Compound  Space group  Theory  Average C Bader charge [e]  Average H Bader charge [e]  Average N Bader charge [e]
C14H8N2  P21/c, #14  r2SCAN+rVV10  0.15  0.06  -1.30